| Crystal | Symmetry | Functional | Remark | Result |
|---|---|---|---|---|
| HgZnSe2 | P3m1 | SevenNet-l3i5 (machine-learned potential) | - | conventional cell volume (20 atoms) 542.9 Å³ |
| sodium titanium oxide Na2Ti6O11 | C2/m | DFT (r2SCAN) | - | conventional cell volume 432.1 Å³; number of atoms in the cell 38 |
| Li2YTe2F | Cmmm | DFT-PBEsol | - | conventional cell volume (12 atoms) 313.5 Å³ |
| lithium scandium telluride LiScTe2 | P-3m1 | r²SCAN+rVV10 | - | conventional cell volume (4 atoms) 102.7 Å³ |
| Te2Br6 | C2/m | rev-vdW-DF2 | - | conventional cell volume 570.7 Å³; number of atoms in the cell 16; volume per atom 35.67 Å³ |
| LaNb2Ru3 intermetallic | P4/mmm | PET-OMat-S (machine-learned potential) | - | conventional cell volume (6 atoms) 110.0 Å³; volume per atom 18.34 Å³ |
| Ca2CuAl7 intermetallic | P4mm | DFT (LDA) | - | conventional cell volume (10 atoms) 188.2 Å³ |
| ordered BaZn2Sn0.5Si1.5 | P4mm | DFT (r2SCAN) | - | conventional cell volume (10 atoms) 217.7 Å³ |
| NbWSe2Te2 | P-6m2 | DFT (LDA) | - | conventional cell volume 132.9 Å³; number of atoms in the cell 6 |
| NbGeSb | Pnma | DFT (r2SCAN) | - | conventional cell volume 230.6 Å³; number of atoms in the cell 12 |
| Lu2TaC2Sb | P63/mmc | DFT (r2SCAN) | - | conventional cell volume (Z = 2) 195.1 Å³ |
| CrMn2Ir intermetallic | Fm-3m | DFT-PBEsol | doubtful | conventional cell volume (16 atoms) 202.5 Å³ |
| barium iron nitride Ba3FeN3 | P63/m | r²SCAN+rVV10 | - | conventional cell volume 307.7 Å³; number of atoms in the cell 14 |
| aluminum antimonide AlSb | - | DFT (r2SCAN) | - | conventional cell volume 236.4 Å³; number of formula units Z 4 |
| lead tin sulfide PbSn2S5 | Pnma | r²SCAN+rVV10 | - | conventional cell volume (Z = 4) 791.0 Å³ |
| titanium tungsten aluminum carbide Ti2W2AlC3 | P63/mmc | DFT (r2SCAN) | - | conventional cell volume 188.8 Å³; number of atoms in the cell 16 |